Q: What does r2SCAN give for NaLiAg2Ge2 (Imm2)?
A: The magnetic moment is 0.00 μB/formula unit.

Q: What does r²SCAN+rVV10 give for Si(HPO4)2 (P1, triclinic)?
A: The magnetic moment per formula unit is 0.00 μB.

Task: estimate the r2SCAN result for TiRu3B2 (P21/m).
Answer: net moment per formula unit 0.00 μB

Task: estimate the r²SCAN+U result for ZrTiVO6 (P21/c, monoclinic).
Answer: total spin moment 0.00 μB/formula unit